LDA run on rhombohedral NbZrPb2O6 (space group No. 160) finished: volume = 13.5 Å³/atom
r2SCAN+rVV10 run on monoclinic Ag3Co(NH3)2(CN)6 (space group No. 15) finished: electron density of states mass = 2.8 m_e, effective density of conduction states at 300 K = 1.2e+20 per cm³, distance to the next conduction band = 0.09 eV, hole mass = 4.1 m_e, hole density of states mass = 4.8 m_e, effective density of valence states at 300 K = 2.6e+20 per cm³
r²SCAN run on tetragonal PdIr3La2Sb4 (space group No. 115) finished: volume = 22.2 Å³/atom
r²SCAN run on orthorhombic La5Ge2C2 (space group No. 55) finished: bulk modulus = 58 GPa
r²SCAN run on ZnMn2S4 (space group Fd-3m), (111) surface, ending in half a plane of Mn over Zn finished: work function = 4.47 eV
r2SCAN+rVV10 run on orthorhombic PtRb2Po2 (space group No. 71) finished: mean Bader charge (Rb) = 0.76 e, mean Bader charge (Pt) = -0.63 e, mean Bader charge (Po) = -0.44 e
r2SCAN+rVV10 run on tetragonal ordered In0.5Al0.5Sb (space group No. 122), temperature: 300 finished: lattice thermal conductivity in its best direction at 300 K by the Boltzmann equation in r2SCAN = 15.51 W/(m K), mean lattice thermal conductivity with one isotope of each element at 300 K by the Boltzmann equation in r2SCAN = 15.00 W/(m K), share of the heat-carrying phonons' scattering that is by four-phonon collisions at 300 K by the Boltzmann equation in r2SCAN = 14.9 %, free path beyond which half of the heat is carried at 300 K by the Boltzmann equation in r2SCAN = 671.8 nm, lattice thermal conductivity along a at 300 K by the Boltzmann equation in r2SCAN = 15.51 W/(m K), lattice thermal conductivity along b at 300 K by the Boltzmann equation in r2SCAN = 15.51 W/(m K)
r²SCAN run on monoclinic Ni2FeGe2 (space group No. 8) finished: shear modulus = 66 GPa, Young's modulus = 172 GPa
r2SCAN+rVV10 with HSE06 band edges run on tetragonal BeCu2SiTe4 (space group No. 121), Si_Be finished: unpaired electrons (charge +2) = 0.00, unpaired electrons (charge +1) = 1, unpaired electrons (charge 0) = 0.00
HSE06 + SOC run on monoclinic lanthanum pyrosilicate (space group No. 12), electrons in the conduction band finished: highest power factor over relaxation time (300 K) = 6.2 ×10¹⁰ W/(m K² s), highest power factor over relaxation time (600 K) = 20 ×10¹⁰ W/(m K² s), highest power factor over relaxation time (900 K) = 37 ×10¹⁰ W/(m K² s)
r2SCAN+rVV10 run on monoclinic In3Tl2KCl6 (space group No. 12) finished: volume = 31.6 Å³/atom
r²SCAN run on tetragonal copper aluminum sulfide (space group No. 115) finished: elastic constant (C11) = 158 GPa, elastic constant (C12) = 45.1 GPa, elastic constant (C13) = 71.8 GPa, elastic constant (C33) = 117 GPa, elastic constant (C44) = 49.4 GPa, elastic constant (C66) = 21.8 GPa